tetragonal SCOC (space group #139), for T = 300 K by r²SCAN -> frequency below which heat is carried (50%) 81 cm-1, frequency below which heat is carried (90%) 237 cm-1
orthorhombic KGeON (space group #29), for T = 600 K by r²SCAN -> frequency below which heat is carried (50%) 61 cm-1, frequency below which heat is carried (90%) 353 cm-1
trigonal Ho$_{2}$O$_{2}$Se (space group #164), for T = 600 K by r²SCAN -> frequency below which heat is carried (50%) 82 cm-1, frequency below which heat is carried (90%) 142 cm-1
Ba2FeNbO6 (space group Fm-3m), at 600 K by r2SCAN+U -> frequency below which heat is carried (50%) 86 cm-1, frequency below which heat is carried (90%) 298 cm-1